{"formula": "MgCdSi2P4", "sg": "I-4", "case": "Mg vacancy", "xc": "HSE", "remark": "further charges may be stable", "(-1/-2) level relative to the valence band maximum [eV]": 0.91, "(-1/-2) level's depth below the conduction band minimum [eV]": 1.21}
{"formula": "Dy2OS2", "sg": "#62", "case": "vacancy on the dysprosium sublattice, 4c (0.16, 0.25, 0.76)", "xc": "HSE", "remark": "4f levels left out", "(+3/+1) level relative to the valence band maximum [eV]": 0.52, "(+3/+1) level's depth below the conduction band minimum [eV]": 2.61, "(+1/-3) level relative to the valence band maximum [eV]": 1.24, "(+1/-3) level's depth below the conduction band minimum [eV]": 1.89}
{"formula": "monoclinic HfO2", "sg": "P21/c", "case": "In on Hf's site next to Lu on Hf's site", "xc": "PBE0", "remark": "the host may rearrange around In_Hf–Lu_Hf(0)", "(0/-2) level relative to the valence band maximum [eV]": 1.65}
{"formula": "PtS2", "sg": "#166", "case": "vacancy on the platinum sublattice", "xc": "r2SCAN+rVV10 with HSE06 band edges", "(+1/0) level relative to the valence band maximum [eV]": 0.52, "donor ionization energy (+1/0) [eV]": 1.55, "acceptor ionization energy (0/-1) [eV]": 1.63, "(0/-1) level's depth below the conduction band minimum [eV]": 0.44, "(-1/-2) level relative to the valence band maximum [eV]": 1.81, "(-1/-2) level's depth below the conduction band minimum [eV]": 0.27}
{"formula": "Ba2OSe", "sg": "#31", "case": "vacancy on the oxygen sublattice", "xc": "DD-RSH-CAM", "remark": "further charges may be stable", "(+2/+1) level relative to the valence band maximum [eV]": 1.77, "(+2/+1) level's depth below the conduction band minimum [eV]": 1.86, "(+1/0) level relative to the valence band maximum [eV]": 2.87, "donor ionization energy (+1/0) [eV]": 0.76}
{"formula": "Pb6B10O21", "sg": "P-1", "case": "N on O's site, site 2i at 0.26 0.68 0.89", "xc": "r2SCAN with HSE06 band edges", "remark": "further charges may be stable", "acceptor ionization energy (0/-1) [eV]": 1.77, "(0/-1) level's depth below the conduction band minimum [eV]": 2.59}
{"formula": "ordered Ga0.125Al0.875N", "sg": "#8", "case": "magnesium incorporated on the gallium sublattice", "xc": "HSE", "remark": "further charges may be stable", "acceptor ionization energy (0/-1) [eV]": 0.67, "(0/-1) level's depth below the conduction band minimum [eV]": 4.56}
{"formula": "In2TiO5", "sg": "#62", "case": "nickel incorporated on the indium sublattice, 4c (0.17, 0.25, 0.74)", "xc": "HSE", "(+1/0) level relative to the valence band maximum [eV]": 0.76, "donor ionization energy (+1/0) [eV]": 2.93, "acceptor ionization energy (0/-1) [eV]": 1.15, "(0/-1) level's depth below the conduction band minimum [eV]": 2.54}
{"formula": "chalcopyrite CdGeP2", "case": "antisite phosphorus on the germanium sublattice", "xc": "r2SCAN with HSE06 band edges", "(+1/0) level relative to the valence band maximum [eV]": 1.45, "donor ionization energy (+1/0) [eV]": 0.22, "acceptor ionization energy (0/-1) [eV]": 1.49, "(0/-1) level's depth below the conduction band minimum [eV]": 0.18}
{"formula": "La4Bi2S9", "sg": "#62", "case": "tin incorporated on the bismuth sublattice, 4c (0.43, 0.25, 0.44)", "xc": "r2SCAN+rVV10 with HSE06 band edges", "(+1/0) level relative to the valence band maximum [eV]": 0.78, "donor ionization energy (+1/0) [eV]": 0.93, "acceptor ionization energy (0/-1) [eV]": 0.79, "(0/-1) level's depth below the conduction band minimum [eV]": 0.91}
{"formula": "zinc-blende BN", "case": "vacancy on the nitrogen sublattice neighboring an interstitial hydrogen atom", "xc": "HSE", "remark": "v_N–H_i can rearrange into a lower defect", "(+1/0) level relative to the valence band maximum [eV]": 3.39, "donor ionization energy (+1/0) [eV]": 2.40}
{"formula": "zinc-blende SiC", "case": "interstitial cobalt atom", "xc": "HSE", "(+1/0) level relative to the valence band maximum [eV]": 1.53, "donor ionization energy (+1/0) [eV]": 0.70, "acceptor ionization energy (0/-1) [eV]": 1.99, "(0/-1) level's depth below the conduction band minimum [eV]": 0.24}